Simulation summary

Crystal & Space group & Case & Method & Remark & Result \\
\hline
BaNd$_{2}$ZnO$_{5}$ (barium neodymium zinc oxide) & I4/mcm & - & r2SCAN meta-GGA & - & closest Zn–O contact distance 1.95 angstrom; closest Nd–O contact distance 2.32 angstrom; closest Ba–O contact distance 2.89 angstrom \\
Ti-Fe-Ir-Ga compound TiFeIrGa & F-43m & - & DFT (PBEsol) & - & V/N 13 Å^3/atom \\
Sc2PdAl3 & P63/mmc & - & r2SCAN meta-GGA & - & imaginary part of the interband dielectric function at 0.5 eV 71; imaginary part of the interband dielectric function at 0.75 eV 55; imaginary part of the interband dielectric function at 1 eV 31; imaginary part of the interband dielectric function at 1.25 eV 25; imaginary part of the interband dielectric function at 1.5 eV 24; imaginary part of the interband dielectric function at 2 eV 18 \\
MgNb$_{2}$N$_{3}$ (magnesium niobium nitride) & P-31m & - & Meep, on r2SCAN & - & WGP extinction ratio at 248 nm 42.5 dB; wire-grid polarizer transmittance at 248 nm 43 % \\
LaAl$_{2}$SiSn & P3m1 & - & PET-OMAD-S (machine-learned potential) & - & min. optical phonon freq. at Γ (imag. as negative) 81.97 1/cm \\
BaAl$_{2}$SiSe$_{6}$ & P1 & - & r2SCAN+D3(BJ)-ATM & doubtful: it includes the strain energy of another functional's geometry & formation energy from the elements -1.2 eV atom⁻¹ \\
BaBiO3 & Pm-3m & neutral O vacancy, O-rich & r2SCAN meta-GGA & Another defect let the crystal relax to a form that is 4 meV per atom lower, so the crystal may be unstable, though in a metal so small a gain may come from the sampling of k-points & defect formation enthalpy ΔH$_{f}$ 1.5 eV \\
La$_{8}$Sn$_{5}$Sb (lanthanum tin antimonide) & I-4 & - & r2SCAN meta-GGA & - & stiffness matrix element C$_{11}$ 96.1 GPa; stiffness matrix element C$_{12}$ 27.8 GPa; stiffness matrix element C$_{13}$ 26.9 GPa; stiffness matrix element C$_{33}$ 94.7 GPa; stiffness matrix element C$_{44}$ 22.8 GPa; stiffness matrix element C$_{66}$ 23.6 GPa \\
Mo3Al2Ge4 & C222 & - & r2SCAN meta-GGA & - & formation energy from the elements -0.2 eV atom⁻¹ \\
MgSnF$_{4}$ (magnesium tin fluoride) & Cmc2$_{1}$ & - & r2SCAN meta-GGA & - & hole effective mass along the c axis 2.8 m0; hole effective mass along a 5.7 m0; hole effective mass along the b axis 12 m0 \\
ilmenite-type magnesium metagermanate & - & - & r2SCAN meta-GGA & - & shear modulus 108 GPa; tensile modulus 271 GPa \\
Hf-Zr-Mn-Ir compound HfZrMnIr & F-43m & - & r2SCAN meta-GGA & - & closest Hf–Mn contact distance 2.79 angstrom; closest Zr–Ir contact distance 2.79 angstrom; closest Zr–Mn contact distance 2.79 angstrom \\
scandium(III) sulfide & Fddd & - & r2SCAN + SOC & - & S (undoped, τ ∝ 1/DOS, 900 K) -254 μV/K \\
AlCrO$_{4}$ (aluminum chromium oxide) & Cmmm & - & r2SCAN+U & - & formation energy from the elements -2.4 eV atom⁻¹ \\
C12H12N2O5S & P-1 & - & r2SCAN+rVV10 & - & m$_{e}$* at 15° from [011] 2.6 m0; m$_{e}$* at 15° from [01−1] 12 m0; effective electron mass at 2° to the a* axis 34 m0 \\
KLiBe$_{2}$Cl$_{6}$ (potassium lithium beryllium chloride) & R-3 & - & r2SCAN+rVV10 & - & electron band mass 0.48 m0 \\